Simulation summary

Crystal	Space group	Method	Result
orthorhombic Au1 Rb1 Te2 Zn1	Cmme	HSE	unit cell volume 689.6 Å³; number of atoms in the cell 20
monoclinic Ag2 C1 S3	P2₁/m	SevenNet-0 (machine-learned potential)	unit cell volume (Z = 2) 256.7 Å³
monoclinic Ge1 In1 P1	Cm	GGA-PBEsol	cell volume 118.5 Å³; number of atoms in the cell 6
hexagonal Mo1 Pd6 Th1	P6₃/mmc	r²SCAN	conventional cell volume 268.8 Å³; number of formula units Z 2
orthorhombic Mn1 V11	Immm	GGA-PBEsol	unit cell volume (24 atoms) 303.7 Å³; volume per atom 12.65 Å³
colquiriite LiCaAlF₆	-	r²SCAN	cell volume V 207.9 Å³; number of formula units Z 2
cubic Cd1 Pd3	Pm-3m	GGA-PBEsol	volume of the conventional unit cell (Z = 1) 61.77 Å³; volume per atom 15.44 Å³
Bi3O4I	P2/c	r²SCAN+rVV10	unit-cell volume 327.5 Å³; number of atoms in the cell 16
Ba2CuAl2	R-3m	HSE	unit cell volume (hexagonal axes) 508.8 Å³; number of atoms in the cell 15
rhombohedral F6 Pb1 Si1	R-3m	r²SCAN	unit-cell volume (hexagonal axes) 289.2 Å³; number of formula units Z 3
trigonal Al1 K1 Te2	P3m1	BLYP	unit cell volume (Z = 1) 172.4 Å³; volume per atom 43.10 Å³
cubic Co1 In1 Ru1 Zr1	F-43m	GGA-PBEsol	unit cell volume 250.4 Å³; number of atoms in the cell 16
Tl2MoCl6	Fm-3m	r²SCAN	unit cell volume (Z = 4) 957.0 Å³
orthorhombic Hf1 Si6 Ti2	C222	MS2	cell volume 263.5 Å³; number of atoms in the cell 18; volume per atom 14.64 Å³
cubic Cs1 F6 V1	F-43m	optPBE-vdW	unit-cell volume (Z = 4) 709.6 Å³; volume per atom 22.18 Å³
rhombohedral Ba2 S1 Te1	R3m	AM05	volume of the conventional unit cell (hexagonal axes) 443.5 Å³; number of formula units Z 3
monoclinic Cr1 Ir2	C2/m	MACE-MPA-0 (machine-learned potential)	unit cell volume 82.07 Å³; number of formula units Z 2
hexagonal Pt6 Si2 Ti1	P-6	GGA-PBEsol	volume of the unit cell (9 atoms) 132.5 Å³; volume per atom 14.72 Å³
cubic C1 Th2	Fd-3m	r²SCAN	volume of the unit cell (Z = 16) 1204 Å³
Ta2Si	P-3m1	GGA-PBE	volume of the conventional unit cell (Z = 1) 52.99 Å³; volume per atom 17.66 Å³
tetragonal Au2 Ge1 La1 Si1	I4mm	WC	unit cell volume 198.3 Å³; number of atoms in the cell 10; volume per atom 19.83 Å³
trigonal Al1 H1 Sn1 Sr1	P3m1	r²SCAN+D3(BJ)	unit cell volume (4 atoms) 87.90 Å³
tetragonal Co3 Sc1 Ti2	P4/mmm	MACE-MPA-0 (machine-learned potential)	cell volume (6 atoms) 83.27 Å³
tetragonal ordered Mg₀.₂Zn₀.₈O	I-4	SevenNet-l3i5 (machine-learned potential)	conventional cell volume (20 atoms) 247.2 Å³
In2Te5	Cmc21	rev-vdW-DF2	conventional cell volume (28 atoms) 972.8 Å³
hexagonal Al1 Au1 Th1	P-62m	r²SCAN+rVV10	unit cell volume 201.8 Å³; number of atoms in the cell 9; volume per atom 22.42 Å³
hexagonal In1 La1 O3	P6₃/mmc	r²SCAN	unit cell volume (Z = 2) 157.0 Å³; volume per atom 15.70 Å³
hexagonal Pt1 Zn1	P-6m2	r²SCAN	conventional cell volume 29.09 Å³; number of atoms in the cell 2; volume per atom 14.55 Å³
cubic Br2 Sc1	Fm-3m	GGA-PBE	volume of the conventional unit cell 315.4 Å³; number of atoms in the cell 12
tetragonal Ag3 Ti4	I4/mmm	r²SCAN+rVV10	unit cell volume (Z = 2) 236.4 Å³
TiO₂-B	-	r²SCAN	cell volume V 285.4 Å³; number of atoms in the cell 24
HoSF	P4/nmm	GGA-PBE	unit cell volume (Z = 2) 96.90 Å³